## Y3O4F [Cc]
DFT (r2SCAN) results
ρ_calc: 5.00 g cm⁻³
cohesive energy (E_coh): 6.92 eV per atom

## Sc4Ir2Pd [I4/mmm]
DFT (r2SCAN) results
ρ_calc: 8.58 g cm⁻³
formation energy ΔE_cp relative to the most competing phases: 74 meV/atom
cohesive energy (E_coh): 5.82 eV per atom
Fermi-level density of states: 0.56 per eV per atom

## BeCdGe2P4 [I-4]
DFT (r2SCAN) results
ρ_calc: 4.08 g cm⁻³
formation energy ΔE_cp relative to the most competing phases: 42 meV/atom
cohesive energy (E_coh): 3.49 eV per atom

## Co3CuSi4 [R3]
DFT (r2SCAN) results
ρ_calc: 6.71 g cm⁻³
formation energy ΔE_cp relative to the most competing phases: 120 meV/atom
cohesive energy (E_coh): 4.87 eV per atom
Fermi-level density of states: 0.40 per eV per atom

## NiAu3 [P63/mmc]
DFT (r2SCAN) results
ρ_calc: 17.05 g cm⁻³
⟨d_NN⟩: 2.766 Å
a-axis length: 5.613 Å
lattice constant c: 4.638 Å
minimum distance from Au to any other atom: 2.752 Å

## RbKFe2P2 [P4mm]
r2SCAN+rVV10 results
ρ_calc: 3.03 g cm⁻³

## amorphous Si84Zr16 oxynitride with 57% N
r2SCAN+rVV10 results
remark: a learned potential made the glass
density d: 3.24 g cm⁻³

## Sr5Ge7 [P-62m]
DFT (r2SCAN) results
ρ_calc: 4.78 g cm⁻³

## Sr2YF7 [I4]
DFT (r2SCAN) results
ρ_calc: 4.75 g cm⁻³
formation energy ΔE_cp relative to the most competing phases: -1 meV/atom
cohesive energy (E_coh): 5.75 eV per atom

## MgCoCu [Imma]
DFT (r2SCAN) results
ρ_calc: 5.91 g cm⁻³

## Fe2Ti3N3 [I4/mmm]
DFT (r2SCAN) results
ρ_calc: 6.04 g cm⁻³
cohesive energy (E_coh): 6.12 eV per atom
Fermi-level density of states: 0.38 per eV per atom

## BaPdS [P63/mmc]
DFT (r2SCAN) results
ρ_calc: 6.47 g cm⁻³
cohesive energy (E_coh): 4.45 eV per atom

## CaPbMgSnTe4 [Pmmm]
r2SCAN+rVV10 results
ρ_calc: 5.98 g cm⁻³
formation energy ΔE_cp relative to the most competing phases: 53 meV/atom
cohesive energy (E_coh): 3.46 eV per atom
Fermi-level density of states: 0.01 per eV per atom

## MgGa5 [P-62m]
DFT (r2SCAN) results
ρ_calc: 5.67 g cm⁻³
formation energy ΔE_cp relative to the most competing phases: 148 meV/atom
cohesive energy (E_coh): 2.58 eV per atom
Fermi-level density of states: 0.37 per eV per atom

## Al29.4Ti8.8O61.8 glass
r2SCAN+rVV10 results
remark: a learned potential made the glass
volumetric mass density: 3.378 g cm⁻³
modulus of elasticity: 151.331 GPa
average cation CN: 4.846
average bond length: 1.843 Å
energy of formation: -3.231 eV per atom

## Sc5Pb3 [P63/mcm], spin polarisation off
DFT (r2SCAN) results
ρ_calc: 7.24 g cm⁻³
cohesive energy (E_coh): 4.17 eV per atom
Fermi-level density of states: 0.629 per eV per atom

## ScTaS4 [P21/c], spin polarisation off
r2SCAN+rVV10 results
ρ_calc: 4.76 g cm⁻³
cohesive energy (E_coh): 5.61 eV per atom

## Be2Sn2As3P [C2]
DFT (r2SCAN) results
ρ_calc: 4.90 g cm⁻³
formation energy ΔE_cp relative to the most competing phases: 3 meV/atom
cohesive energy (E_coh): 3.51 eV per atom

## Sc4GeS3 [I4/mmm]
DFT (r2SCAN) results
ρ_calc: 3.90 g cm⁻³
formation energy ΔE_cp relative to the most competing phases: -6 meV/atom
Fermi-level density of states: 0.37 per eV per atom

## Sc2GaTiO5 [P-1]
r2SCAN+U results
ρ_calc: 4.36 g cm⁻³
formation energy ΔE_cp relative to the most competing phases: 109 meV/atom
Fermi-level density of states: 0.03 per eV per atom

## ZrSb2 (zirconium diantimonide) [P4/nmm]
DFT (r2SCAN) results
ρ_calc: 7.532 g cm⁻³
⟨d_NN⟩: 3.006 Å
a-axis length: 4.127 Å
lattice constant c: 8.665 Å
⟨d_NN⟩ (Zr site, 9-fold coordination): 3.085 Å

## ordered Mg0.5Zn0.5As2 [F222]
DFT (r2SCAN) results
ρ_calc: 4.75 g cm⁻³
formation energy ΔE_cp relative to the most competing phases: 56 meV/atom
cohesive energy (E_coh): 2.73 eV per atom

## Pb3SiO8 [P3221]
DFT (r2SCAN) results
ρ_calc: 8.59 g cm⁻³
formation energy ΔE_cp relative to the most competing phases: 217 meV/atom
cohesive energy (E_coh): 4.25 eV per atom

## ZrIr7 [Fm-3m], +2% uniaxial strain along [110]
DFT (r2SCAN) results
ρ_calc: 19.85 g cm⁻³
⟨d_NN⟩: 2.755 Å
shortest center-to-vertex distance in the Zr coordination polyhedron: 2.755 Å
distance from zirconium to the furthest atom in its first coordination sphere: 2.816 Å
⟨ε_⊥⟩: -0.474 %